First-principles data

Q: What does PBEsol+DMFT give for monoclinic TaNb4Fe (C2/m)?
A: The Sommerfeld constant is 13.644 mJ/(mol K²).

Q: What does r2SCAN give for tetragonal Pt5ZnAs (P4/mmm)?
A: The vibrational entropy S_vib at T = 50 K is 43.4 J/(mol K), the vibrational entropy S_vib at T = 100 K is 116.9 J/(mol K), the vibrational entropy S_vib at T = 200 K is 220.5 J/(mol K), the vibrational entropy S_vib at T = 298 K is 286.3 J/(mol K), the vibrational entropy S_vib at T = 600 K is 406.0 J/(mol K) and the vibrational entropy S_vib at T = 1000 K is 494.9 J/(mol K).

Q: What does r2SCAN give for tetragonal Hf3VPd12 (P4/mmm)?
A: The energy above the convex hull is 0.0 meV/atom, the E_coh is 5.29 eV/atom, the total DOS at the Fermi energy is 0.18 per eV per atom, the γ_band is 6.7 mJ/(mol K²), the crystal density is 12.46 g/cm³ and the formation energy E_f calculated with spin–orbit coupling (SOC) is -0.729 eV/atom.

Task: estimate the PBEsol+DMFT result for CrCo7 (P4/mmm).
Answer: Sommerfeld constant 73.072 mJ/(mol K²)